DFT results

r2SCAN meta-GGA predicts that SnGaCa(10$\bar{1}$4) (P6$_3$/mmc, no. 194) has a surface energy γ of 0.7 J/m2.

r²SCAN+rVV10 shifted to the HSE06 gap predicts that (C6H10N2)(ClO4)2 (P-1) has an optical absorption edge at 1 μm⁻¹ (direct transitions only) of 5.72 eV, a calculated absorption edge offset above E$_g$ of 0.01 eV, an optical absorption edge at 10 μm⁻¹ (direct transitions only) of 5.73 eV, an optical absorption coefficient for vertical transitions at a wavelength of 589 nm of 0.00 per μm and an ideal solar cell efficiency for a 0.5 μm thick absorber with direct absorption only of 0.0 %.

r²SCAN with HSE06 band edges gives V$_{\mathrm{F}}$ in TmNa$_2$RbF$_6$ (R3, no. 146) (9b site (0.01, 0.34, 0.13), under growth conditions most favorable to the defect) a formation energy in the +1 charge state with the Fermi level at the valence band maximum of -6.13 eV, a formation energy in the 0 charge state with the Fermi level at the valence band maximum of 0.93 eV and a formation energy in the -1 charge state with the Fermi level at the valence band maximum of 8.96 eV.

r²SCAN + SOC predicts that conduction electrons in PrOBr (P4/nmm, no. 129) has a S (600 K, doping 1e+18 cm⁻³) of -759 μV K⁻¹, a S (600 K, doping 1e+19 cm⁻³) of -561 μV K⁻¹, a S (600 K, doping 1e+20 cm⁻³) of -364 μV K⁻¹ and a S (600 K, doping 1e+21 cm⁻³) of -179 μV K⁻¹.

HSE06 hybrid DFT predicts that TaTl$_2$RbCl$_8$ (P2/m, no. 10) has a calculated band-gap energy of 2.3 eV.

HSE06 hybrid DFT gives RhCu$_2$Br$_6$ (C2/m, no. 12) a calculated spin-resolved band gap (one channel) of 1.95 eV.

r2SCAN meta-GGA predicts that Ni$_8$FeSi$_2$ (Immm, no. 71) has a zz component of the Fe electric-field-gradient tensor in its principal axis system of -0.63 ×10²¹ V/m², a η of the EFG at Fe of 0.01, a zz component of the Si electric-field-gradient tensor in its principal axis system of -1.25 ×10²¹ V/m² and a η of the EFG at Si of 0.72.

r²SCAN+U predicts that Cs3SrPu2O9 (Cm) has an energy above the ground-state hull of 75 meV atom⁻¹ and a density of 6.91 g/cm3.